Calculated properties

Formula & Symmetry & Case & Theory & Result & measured \\
\hline
Ir2MgLa2 & No. 71 & - & r2SCAN meta-GGA & energy above hull 39 meV/atom; cohesive energy 5.44 eV/atom; states at Fermi level 0.63 per eV per atom; unenhanced Sommerfeld coefficient 7.40 mJ/(mol K²); density 9.90 g/cm³; formation energy with spin-orbit coupling -0.657 eV/atom & - \\
Hf2Al3Ge2 & C2/m & - & r2SCAN meta-GGA & energy above hull 99 meV/atom; cohesive energy 4.83 eV/atom; states at Fermi level 0.37 per eV per atom; unenhanced Sommerfeld coefficient 6.16 mJ/(mol K²); density 8.04 g/cm³; formation energy with spin-orbit coupling -0.366 eV/atom & - \\
Zn5V4 & No. 139 & - & r2SCAN meta-GGA & isochoric heat capacity (50 K) 49.5 J/(mol K); isochoric heat capacity (100 K) 131.4 J/(mol K); isochoric heat capacity (200 K) 192.6 J/(mol K); isochoric heat capacity (298 K) 209.7 J/(mol K); isochoric heat capacity (600 K) 220.5 J/(mol K); isochoric heat capacity (1000 K) 223.2 J/(mol K) & - \\
RuCaSrBaO6 & No. 82 & - & PBEsol+DMFT & electronic heat capacity coefficient γ 50.05 mJ/(mol K²) & - \\
SnCuRuMg & No. 216 & - & r2SCAN meta-GGA & energy above hull 122 meV/atom; cohesive energy 3.84 eV/atom; states at Fermi level 0.47 per eV per atom; unenhanced Sommerfeld coefficient 4.40 mJ/(mol K²); density 8.19 g/cm³; formation energy with spin-orbit coupling -0.044 eV/atom & - \\
Ir3Nb & No. 194 & - & r2SCAN meta-GGA & energy above hull 7 meV/atom; cohesive energy 7.63 eV/atom; states at Fermi level 0.35 per eV per atom; unenhanced Sommerfeld coefficient 3.28 mJ/(mol K²); density 18.76 g/cm³; formation energy with spin-orbit coupling -0.672 eV/atom & Ir3Nb (L12, Pm-3m): density 18.8 g/cm³ \\
Ag5Ca2 & No. 72 & - & r2SCAN meta-GGA & energy above hull 45 meV/atom; cohesive energy 2.85 eV/atom; states at Fermi level 0.38 per eV per atom; unenhanced Sommerfeld coefficient 6.30 mJ/(mol K²); density 6.76 g/cm³ & - \\
Fe2SnSi & P4/mmm & on the lattice of Fe2GaSi & PBEsol+DMFT & electronic heat capacity coefficient γ 3.476 mJ/(mol K²) & - \\
Cd2TeSe & No. 160 & - & r2SCAN+rVV10 & isochoric heat capacity (50 K) 48.8 J/(mol K); isochoric heat capacity (100 K) 78.4 J/(mol K); isochoric heat capacity (200 K) 93.6 J/(mol K); isochoric heat capacity (298 K) 96.8 J/(mol K); isochoric heat capacity (600 K) 99.2 J/(mol K); isochoric heat capacity (1000 K) 99.6 J/(mol K) & - \\
Mn3Pt & Pmmn & - & r2SCAN meta-GGA & energy above hull 0.0 meV/atom; cohesive energy 4.33 eV/atom; states at Fermi level 0.31 per eV per atom; unenhanced Sommerfeld coefficient 2.88 mJ/(mol K²); density 10.24 g/cm³; formation energy with spin-orbit coupling -0.483 eV/atom & - \\
Fe2VSc & No. 123 & - & r2SCAN meta-GGA & energy above hull 126 meV/atom; cohesive energy 4.51 eV/atom; states at Fermi level 0.81 per eV per atom; unenhanced Sommerfeld coefficient 7.64 mJ/(mol K²); density 5.92 g/cm³ & - \\
Al2PdLa8 & No. 12 & - & r2SCAN meta-GGA & energy above hull 30 meV/atom; cohesive energy 4.20 eV/atom; states at Fermi level 0.84 per eV per atom; unenhanced Sommerfeld coefficient 21.9 mJ/(mol K²); density 6.19 g/cm³ & - \\